DFT results

[r2SCAN+rVV10] Nb₂TeS₃ (#6): valence-band hole effective mass at an angle of 2° to a = 2.4 m₀, effective mass of holes in the b direction = 3.9 m₀, hole eff. mass (2° from ab-plane normal) = 23 m₀